r2SCAN shifted to the HSE06 gap run on CuZnRhF6 [P42nm] finished: calculated absorption edge offset above Eg = 0.09 eV, energy at which direct absorption first reaches 10 per micrometre = 1.43 eV, direct contribution to the absorption coefficient at 589 nm = 42 per μm, photovoltaic efficiency limit of a 0.5 μm film from direct optical transitions = 30.1 %
r2SCAN+U shifted to the HSE06 gap run on SrCo3P3O12 [Imma, no. 74] finished: calculated absorption edge offset above Eg = 0.31 eV, energy at which direct absorption first reaches 10 per micrometre = 2.14 eV, direct contribution to the absorption coefficient at 589 nm = 6.2 per μm, photovoltaic efficiency limit of a 0.5 μm film from direct optical transitions = 22.6 %
r2SCAN shifted to the HSE06 gap with spin–orbit coupling run on Na3TlAt4 [Cmmm] finished: calculated absorption edge offset above Eg = 0.10 eV, energy at which direct absorption first reaches 10 per micrometre = 2.99 eV, direct contribution to the absorption coefficient at 589 nm = 0.00 per μm, photovoltaic efficiency limit of a 0.5 μm film from direct optical transitions = 8.4 %
r2SCAN+rVV10 shifted to the HSE06 gap run on SbCNS3F6 [P-1, no. 2] finished: calculated absorption edge offset above Eg = 0.00 eV, energy at which direct absorption first reaches 10 per micrometre = 1.60 eV, direct contribution to the absorption coefficient at 589 nm = 0.00 per μm, photovoltaic efficiency limit of a 0.5 μm film from direct optical transitions = 15.7 %
r2SCAN shifted to the HSE06 gap with spin–orbit coupling run on BiK3P2S8 [P2_12_12_1, no. 19] finished: calculated absorption edge offset above Eg = 0.29 eV, energy at which direct absorption first reaches 10 per micrometre = 3.03 eV, direct contribution to the absorption coefficient at 589 nm = 0.00 per μm, photovoltaic efficiency limit of a 0.5 μm film from direct optical transitions = 9.6 %
r2SCAN shifted to the HSE06 gap run on PuScLi2S4 [P2/m, no. 10] finished: calculated absorption edge offset above Eg = 0.25 eV, energy at which direct absorption first reaches 10 per micrometre = 2.14 eV, direct contribution to the absorption coefficient at 589 nm = 9.5 per μm, photovoltaic efficiency limit of a 0.5 μm film from direct optical transitions = 25.1 %
r2SCAN shifted to the HSE06 gap run on Pb2CoNpO8 [Cmmm] finished: calculated absorption edge offset above Eg = 0.02 eV, energy at which direct absorption first reaches 10 per micrometre = 2.23 eV, direct contribution to the absorption coefficient at 589 nm = 3.2 per μm, photovoltaic efficiency limit of a 0.5 μm film from direct optical transitions = 24.0 %
r2SCAN+U shifted to the HSE06 gap run on V5BiO10 [P1, no. 1] finished: calculated absorption edge offset above Eg = 0.04 eV, energy at which direct absorption first reaches 10 per micrometre = 1.14 eV, direct contribution to the absorption coefficient at 589 nm = 26 per μm, photovoltaic efficiency limit of a 0.5 μm film from direct optical transitions = 29.2 %
r2SCAN+rVV10 shifted to the HSE06 gap run on C10H9N3O2S2 [P-1, no. 2] finished: calculated absorption edge offset above Eg = 0.09 eV, energy at which direct absorption first reaches 10 per micrometre = 2.46 eV, direct contribution to the absorption coefficient at 589 nm = 0.00 per μm, photovoltaic efficiency limit of a 0.5 μm film from direct optical transitions = 14.6 %
r2SCAN shifted to the HSE06 gap run on Rb5OsO6 [C2/m] finished: calculated absorption edge offset above Eg = 0.06 eV, energy at which direct absorption first reaches 10 per micrometre = 1.41 eV, direct contribution to the absorption coefficient at 589 nm = 0.00 per μm, photovoltaic efficiency limit of a 0.5 μm film from direct optical transitions = 13.1 %
r2SCAN+U shifted to the HSE06 gap run on MoCeO4Cl [P2_1/c, no. 14] finished: calculated absorption edge offset above Eg = 0.08 eV, energy at which direct absorption first reaches 10 per micrometre = 5.40 eV, direct contribution to the absorption coefficient at 589 nm = 0.00 per μm, photovoltaic efficiency limit of a 0.5 μm film from direct optical transitions = 6.6 %
r2SCAN shifted to the HSE06 gap run on PdCa3P2 [Pnma, no. 62] finished: calculated absorption edge offset above Eg = 0.16 eV, energy at which direct absorption first reaches 10 per micrometre = 1.76 eV, direct contribution to the absorption coefficient at 589 nm = 23 per μm, photovoltaic efficiency limit of a 0.5 μm film from direct optical transitions = 21.0 %
r2SCAN+rVV10 shifted to the HSE06 gap run on Nb3TeICl6 [P3m1] finished: calculated absorption edge offset above Eg = 0.00 eV, energy at which direct absorption first reaches 10 per micrometre = 1.92 eV, direct contribution to the absorption coefficient at 589 nm = 4.1 per μm, photovoltaic efficiency limit of a 0.5 μm film from direct optical transitions = 27.9 %
r2SCAN shifted to the HSE06 gap with spin–orbit coupling run on BiICl4 [C2/c] finished: calculated absorption edge offset above Eg = 0.07 eV, energy at which direct absorption first reaches 10 per micrometre = 3.50 eV, direct contribution to the absorption coefficient at 589 nm = 0.00 per μm, photovoltaic efficiency limit of a 0.5 μm film from direct optical transitions = 10.3 %
r2SCAN+rVV10 shifted to the HSE06 gap run on IrCl6F2 [P21/c] finished: calculated absorption edge offset above Eg = 0.05 eV, energy at which direct absorption first reaches 10 per micrometre = 1.73 eV, photovoltaic efficiency limit of a 0.5 μm film from direct optical transitions = 27.4 %
r2SCAN+rVV10 shifted to the HSE06 gap run on Rb3KCu2P2 [Pm] finished: calculated absorption edge offset above Eg = 0.41 eV, energy at which direct absorption first reaches 10 per micrometre = 2.62 eV, direct contribution to the absorption coefficient at 589 nm = 0.59 per μm, photovoltaic efficiency limit of a 0.5 μm film from direct optical transitions = 17.9 %